| crystal | symmetry | case | theory | result |
|---|---|---|---|---|
| GaMnLa₃S₇ | P6₃, no. 173 | 300 K | DFT-r2SCAN | cubic anharmonic force as a percentage of the harmonic force at classical thermal displacements 18; 4ph percentage of the scattering rate of heat-carrying modes 7; percentage of lattice thermal conductivity from wave-like tunnelling 13 |
| Ga₄InCuTe₈ | P4̄2m, no. 111 | 600 K | r2SCAN+rVV10 | cubic anharmonic force as a percentage of the harmonic force at classical thermal displacements 28; 4ph percentage of the scattering rate of heat-carrying modes 16; percentage of lattice thermal conductivity from wave-like tunnelling 6 |
| PaOI₂ | R3m, no. 160 | 300 K | r2SCAN+rVV10 | cubic anharmonic force as a percentage of the harmonic force at classical thermal displacements 16; 4ph percentage of the scattering rate of heat-carrying modes 10; percentage of lattice thermal conductivity from wave-like tunnelling 0.00 |
| AgAlSiS4 | I-4 | at 600 K | DFT-r2SCAN | cubic anharmonic force as a percentage of the harmonic force at classical thermal displacements 25; 4ph percentage of the scattering rate of heat-carrying modes 27; percentage of lattice thermal conductivity from wave-like tunnelling 17 |
| Cs2Ni3S4 | Fmmm | at 600 K | DFT-r2SCAN | cubic anharmonic force as a percentage of the harmonic force at classical thermal displacements 29; 4ph percentage of the scattering rate of heat-carrying modes 18; percentage of lattice thermal conductivity from wave-like tunnelling 9 |
| ordered ZrSe₁.₅S₀.₅ | Pmn2₁, no. 31 | 300 K | r2SCAN+rVV10 | cubic anharmonic force as a percentage of the harmonic force at classical thermal displacements 18; 4ph percentage of the scattering rate of heat-carrying modes 8; percentage of lattice thermal conductivity from wave-like tunnelling 2 |
| Cr₄AlAuS₈ | F4̄3m, no. 216 | 600 K | DFT-r2SCAN | cubic anharmonic force as a percentage of the harmonic force at classical thermal displacements 24; 4ph percentage of the scattering rate of heat-carrying modes 21; percentage of lattice thermal conductivity from wave-like tunnelling 13 |
| Zr3GeO8 | I-42m | at 600 K | DFT-r2SCAN | cubic anharmonic force as a percentage of the harmonic force at classical thermal displacements 18; 4ph percentage of the scattering rate of heat-carrying modes 15; percentage of lattice thermal conductivity from wave-like tunnelling 29 |
| InCl₃ | C2/m, no. 12 | 600 K | r2SCAN+rVV10 | cubic anharmonic force as a percentage of the harmonic force at classical thermal displacements 27; 4ph percentage of the scattering rate of heat-carrying modes 22; percentage of lattice thermal conductivity from wave-like tunnelling 17 |
| InGdBa₂Se₅ | Cmc2₁, no. 36 | 300 K | r2SCAN+rVV10 | cubic anharmonic force as a percentage of the harmonic force at classical thermal displacements 20; 4ph percentage of the scattering rate of heat-carrying modes 7; percentage of lattice thermal conductivity from wave-like tunnelling 7 |
| Pd₃NiS₄ | P4₂/m, no. 84 | 600 K | DFT-r2SCAN | cubic anharmonic force as a percentage of the harmonic force at classical thermal displacements 21; 4ph percentage of the scattering rate of heat-carrying modes 19; percentage of lattice thermal conductivity from wave-like tunnelling 2 |
| spinel Co₂MgO₄ | - | 300 K | r2SCAN+U | cubic anharmonic force as a percentage of the harmonic force at classical thermal displacements 13; 4ph percentage of the scattering rate of heat-carrying modes 2; percentage of lattice thermal conductivity from wave-like tunnelling 2 |
| ordered Rb₀.₃₇₅K₀.₆₂₅H | R3̄m, no. 166 | 300 K | DFT-r2SCAN | cubic anharmonic force as a percentage of the harmonic force at classical thermal displacements 27; 4ph percentage of the scattering rate of heat-carrying modes 14 |
| ThP2S6 | P42/m | at 600 K | r2SCAN+rVV10 | cubic anharmonic force as a percentage of the harmonic force at classical thermal displacements 22; 4ph percentage of the scattering rate of heat-carrying modes 25; percentage of lattice thermal conductivity from wave-like tunnelling 15 |